According to r2SCAN+D3(BJ), trigonal BiSbSe<sub>2</sub>Te (P3m1, no. 156) has a hole mass (harmonic mean over directions) of 0.648 m_e, a shear modulus (Hill average) of 16.07 GPa, a Young's modulus (Hill average) of 41.40 GPa, an elastic constant C11 of 76.16 GPa and an elastic constant C12 of 24.70 GPa.

At the DFT (PBEsol) level, tetragonal sodium zinc aluminum sulfide (NaZn<sub>2</sub>AlS<sub>4</sub>) (I-42m, no. 121) (remark: doubtful) shows a hole mass (harmonic mean over directions) of 0.531 m_e.

According to r2SCAN meta-GGA, Na2SrAsF (P4/mmm) (remark: doubtful: two programs disagree under PBEsol) has a hole mass (harmonic mean over directions) of 0.364 m_e.

According to HSE06 hybrid DFT, monoclinic zirconium chromium manganese oxide (ZrCr<sub>2</sub>MnO<sub>8</sub>) (Cm, no. 8) has a hole mass (harmonic mean over directions) of 4.011 m_e and a largest spin moment on one atom of 2.626 μB.

At the r2SCAN meta-GGA level, cubic SrCa<sub>3</sub>Po<sub>4</sub> (Pm-3m, no. 221) (+1% biaxial strain parallel to (110)) shows a hole mass (harmonic mean over directions) of 0.288 m_e, a median energy of the optical transitions of 4.769 eV, an energy relative to the unstrained cell of 1.377 meV/atom and a mean in-plane stress, positive in tension of 0.666 GPa.

According to rVV10, orthorhombic Pb<sub>3</sub>S<sub>2</sub>Se (Immm, no. 71) (remark: doubtful) has a hole mass (harmonic mean over directions) of 0.136 m_e.

According to r2SCAN meta-GGA, tetragonal cesium copper gold bromide (Cs<sub>2</sub>CuAuBr<sub>6</sub>) (I4/mmm, no. 139) has a hole mass (harmonic mean over directions) of 0.308 m_e.

At the mTASK level, tetragonal CsRbK<sub>4</sub>Te<sub>2</sub>H<sub>2</sub> (I4/mmm, no. 139) (remark: doubtful) shows a hole mass (harmonic mean over directions) of 1.073 m_e.

According to r2SCAN meta-GGA, trigonal lithium lanthanum telluride (LiLaTe<sub>2</sub>) (P3m1, no. 156) has a hole mass (harmonic mean over directions) of 0.589 m_e.

According to GAM, monoclinic K<sub>3</sub>BrCl<sub>2</sub>F<sub>6</sub> (C2/m, no. 12) (remark: doubtful) has a hole mass (harmonic mean over directions) of 4.671 m_e.

At the HSE06 hybrid DFT level, BaTl2Se2O8 (R-3m) (remark: doubtful) shows a hole mass (harmonic mean over directions) of 2.726 m_e.

At the DFT (PBEsol) level, monoclinic MgCd<sub>5</sub>S<sub>4</sub>TeSe (Cm, no. 8) (remark: doubtful) shows a hole mass (harmonic mean over directions) of 0.347 m_e.

At the mBJ level, orthorhombic potassium gallium telluride (KGaTe<sub>2</sub>) (Cccm, no. 66) (remark: doubtful) shows a hole mass (harmonic mean over directions) of 1.188 m_e.

According to r2SCAN meta-GGA, BiO2 (C2/c) (+2% biaxial strain in the (001) plane) (remark: doubtful) has a hole mass (harmonic mean over directions) of 1.960 m_e.

At the TASK level, KIrS2 (P-3m1) shows a hole mass (harmonic mean over directions) of 0.981 m_e.

According to r2SCAN meta-GGA, CuAl3As2S2 (P-4m2) has a hole mass (harmonic mean over directions) of 0.587 m_e, a shear modulus (Hill average) of 39.92 GPa, a Young's modulus (Hill average) of 103.0 GPa, an elastic constant C11 of 151.3 GPa and an elastic constant C12 of 35.08 GPa.

At the DFT-LDA level, Zn2Cd3S3Se2 (R3m) shows a hole mass (harmonic mean over directions) of 0.266 m_e.

According to DFT (PBEsol), TlSe-type KInS2 (I4/mcm) has a hole mass (harmonic mean over directions) of 0.977 m_e, a shear modulus (Hill average) of 15.34 GPa, a Young's modulus (Hill average) of 38.55 GPa, an elastic constant C11 of 47.85 GPa and an elastic constant C12 of 10.88 GPa.

According to DFT (PBEsol), orthorhombic barium yttrium aluminum oxide (BaYAlO<sub>4</sub>) (Imma, no. 74) has a hole mass (harmonic mean over directions) of 1.226 m_e.

According to r2SCAN+D3(BJ)-ATM, Ga2SeTe2 (Cc) has a hole mass (harmonic mean over directions) of 0.440 m_e.

At the GLLB-SC level, zinc-blende CdSe (F-43m) (+0.75% uniaxial strain along [111]) shows a hole mass (harmonic mean over directions) of 0.235 m_e. Measurements on unstrained CdSe (P63mc) find a hole mass of 0.6 m_e.

At the r2SCAN meta-GGA level, monoclinic Mg<sub>2</sub>SnPbS<sub>2</sub>Se<sub>2</sub> (Cm, no. 8) shows a hole mass (harmonic mean over directions) of 0.543 m_e, a highest zone-centre vibration of the computed cell of 304.7 cm⁻¹ and an energy of mixing from MgPbSSe and MgSnSSe in the C2/m structure of 0.810 meV/atom.

At the r2SCAN meta-GGA level, BeHgSnSe4 (I-4) shows a hole mass (harmonic mean over directions) of 0.269 m_e, a shear modulus (Hill average) of 19.70 GPa, a Young's modulus (Hill average) of 50.70 GPa, an elastic constant C11 of 56.23 GPa and an elastic constant C12 of 25.84 GPa.

According to mBEEF, tetragonal sodium gallium aluminum oxide (Na<sub>2</sub>GaAlO<sub>4</sub>) (I-4, no. 82) (remark: doubtful) has a hole mass (harmonic mean over directions) of 3.241 m_e.

At the SCAN+rVV10 level, trigonal Hf<sub>2</sub>Sn<sub>3</sub>S<sub>6</sub>Se<sub>4</sub> (P3m1, no. 156) (pressurized to 2 GPa) shows a hole mass (harmonic mean over directions) of 0.338 m_e.

At the r2SCAN+D3(BJ) level, orthorhombic yttrium tungsten nitride (Y<sub>2</sub>WN<sub>4</sub>) (Fddd, no. 70) shows a hole mass (harmonic mean over directions) of 1.428 m_e.

At the DFT (PBEsol) level, orthorhombic Ba<sub>3</sub>SSe<sub>2</sub> (Immm, no. 71) shows a hole mass (harmonic mean over directions) of 0.485 m_e.

At the rMGGAC level, ZnAl2O4 (Cmcm) shows a hole mass (harmonic mean over directions) of 1.478 m_e.

According to r2SCAN meta-GGA, monoclinic scandium gallium oxide (ScGaO<sub>3</sub>) (C2/m, no. 12) (remark: doubtful) has a hole mass (harmonic mean over directions) of 1.878 m_e.

At the r2SCAN meta-GGA level, rhombohedral HgAl<sub>4</sub>As<sub>4</sub>Se (R3m, no. 160) (in the HgGa<sub>4</sub>As<sub>4</sub>Se lattice) shows a hole mass (harmonic mean over directions) of 0.327 m_e.

According to r2SCAN meta-GGA, tetragonal Ca<sub>4</sub>SSe<sub>2</sub>Te (P-4m2, no. 115) has a hole mass (harmonic mean over directions) of 2.120 m_e.

At the DFT (PBEsol) level, cubic yttrium carbide (Y<sub>4</sub>C<sub>3</sub>) (I-43d, no. 220) (pressurized to 3 GPa) (remark: doubtful: the gap is so narrow that the bands may be inverted) shows a hole mass (harmonic mean over directions) of 0.089 m_e.